Computed values

compound, symmetry, method, result
alpha-SnS, "Pnma, No. 62", optB86b-vdW, unit cell volume 195.1 Å³; number of formula units Z 4
Nb2Ru5AlSi2, "P4/mbm, No. 127", r2SCAN, cell volume 285.6 Å³; number of formula units Z 2; volume per atom 14.28 Å³